Q: What does HSE06+SOC give for the ZnSeTe (Te content 75%)/CdSe heterojunction on ZnTe(001)?
A: The CBO (CdSe relative to ZnSe0.25Te0.75) is -1.052 eV, the VBO (ZnSe0.25Te0.75 relative to CdSe) is 0.685 eV, the theoretical energy gap of ZnSe0.25Te0.75 is 1.748 eV and the theoretical energy gap of CdSe is 1.381 eV.

Q: What does HSE06+SOC give for the Zn0.9375Cd0.0625S0.375Te0.625/AlAsSb (Sb content 31.25%) heterojunction on InP(110) (remark: this method failed a lab check: barrier for electrons)?
A: The CBO (AlAs0.6875Sb0.3125 relative to Zn0.9375Cd0.0625S0.375Te0.625) is 0.194 eV.